{"compound": "Au2PtZn4", "space_group": "R-3m, no. 166", "method": "PBEsol", "unit cell volume (hexagonal axes, 21 atoms) [Å³]": 334.5}
{"compound": "Pb2ZnSSe2", "space_group": "Imm2, no. 44", "method": "PBEsol", "unit cell volume (Z = 2) [Å³]": 312.3}
{"compound": "SiGeSe4O12", "space_group": "P-1, no. 2", "method": "r²SCAN", "unit cell volume [Å³]": 245.7, "number of formula units Z": 1, "volume per atom [Å³]": 13.65}
{"compound": "La3Rh2In3", "space_group": "C2/m, no. 12", "method": "PBEsol", "unit cell volume [Å³]": 401.4, "number of formula units Z": 2, "volume per atom [Å³]": 25.09}
{"compound": "BaAg2ZnSi", "space_group": "Imm2, no. 44", "method": "r²SCAN", "unit cell volume [Å³]": 226.3, "number of atoms in the cell": 10}
{"compound": "In2Ga3AlAs6", "space_group": "P2, no. 3", "method": "r²SCAN", "unit cell volume (Z = 1) [Å³]": 294.2}
{"compound": "HfTiO4", "space_group": "P-4m2", "method": "PBE", "unit cell volume [Å³]": 64.16, "number of atoms in the cell": 6, "volume per atom [Å³]": 10.69}
{"compound": "ErAgSn2", "space_group": "P4/mmm, no. 123", "method": "r2SCAN+rVV10", "unit cell volume [Å³]": 90.32, "number of atoms in the cell": 4}
{"compound": "3R-molybdenum disulfide", "method": "GFN1-xTB (tight binding)", "remark": "doubtful: it relaxed to a cell whose proportions differ from the given one's by over 8%", "unit cell volume (hexagonal axes, 9 atoms) [Å³]": 160.1}
{"compound": "Cd2Zn4S2TeSe3", "space_group": "C2", "method": "PBEsol", "unit cell volume [Å³]": 575.0, "number of formula units Z": 2, "volume per atom [Å³]": 23.96}
{"compound": "Fe2SiO3Se", "space_group": "I4/mmm, no. 139", "method": "r2SCAN+rVV10", "unit cell volume (Z = 8) [Å³]": 883.7}
{"compound": "Mg6HgO8", "space_group": "Fm-3m, no. 225", "method": "r²SCAN", "unit cell volume [Å³]": 625.2, "number of atoms in the cell": 60}
{"compound": "Pb2SeTe", "space_group": "R-3m, no. 166", "method": "PBE", "unit cell volume (hexagonal axes) [Å³]": 391.3, "number of formula units Z": 3}
{"compound": "MoPt3Sb12", "space_group": "R-3, no. 148", "method": "r2SCAN+rVV10", "unit cell volume (hexagonal axes) [Å³]": 1254, "number of atoms in the cell": 48}
{"compound": "ordered Cd0.5Hg0.5S", "space_group": "P-4m2, no. 115", "method": "LDA", "unit cell volume (4 atoms) [Å³]": 96.85}
{"compound": "HfW2N", "space_group": "Cmmm, no. 65", "method": "r²SCAN", "unit cell volume [Å³]": 116.7, "number of formula units Z": 2}
{"compound": "CsFeGeO4", "space_group": "C2, no. 5", "method": "r2SCAN+U", "unit cell volume [Å³]": 528.9, "number of atoms in the cell": 28}
{"compound": "Sr3MgSe4", "space_group": "Pm-3m", "method": "rev-vdW-DF2", "unit cell volume (8 atoms) [Å³]": 233.0}
{"compound": "C14H4F6N4", "space_group": "P-1, no. 2", "method": "HSE06+D3(BJ)", "unit cell volume [Å³]": 313.6, "number of atoms in the cell": 28}
{"compound": "Pb4P2IBr", "space_group": "P2/m", "method": "LAK", "unit cell volume [Å³]": 264.1, "number of formula units Z": 1}
{"compound": "ordered Hf0.5Zr0.5C", "space_group": "P4/mmm, no. 123", "method": "PBEsol", "unit cell volume (4 atoms) [Å³]": 49.89}
{"compound": "Cr2ReOsB2", "space_group": "Fmm2, no. 42", "method": "r²SCAN", "unit cell volume (24 atoms) [Å³]": 257.5, "volume per atom [Å³]": 10.73}
{"compound": "rocksalt niobium carbide", "space_group": "Fm-3m, no. 225", "method": "MACE-MPA-0 (machine-learned potential)", "unit cell volume [Å³]": 91.26, "number of formula units Z": 4, "volume per atom [Å³]": 11.41}
{"compound": "Ta3WC3", "space_group": "R3m, no. 160", "method": "r²SCAN", "unit cell volume (hexagonal axes, Z = 3) [Å³]": 252.2}